First-principles data

Compound; Functional; Valence band lineup (FeGa3 measured from Li3TaO4) [eV]; Conduction band lineup (FeGa3 measured from Li3TaO4) [eV]
P42/mnm FeGa3(001) on C2/c Li3TaO4(001); r2SCAN+rVV10 with HSE06 band edges; 3.78; -1.45